Simulation summary

1. ZrV5 in Cmmm: DFT-r2SCAN minimum optical phonon frequency ω_min at the Γ point (imaginary modes negative) -46.91 cm⁻¹
2. Ni2CuSn in I4/mmm, -1% biaxial strain in the (001) plane: DFT-PBEsol minimum optical phonon frequency ω_min at the Γ point (imaginary modes negative) 146.4 cm⁻¹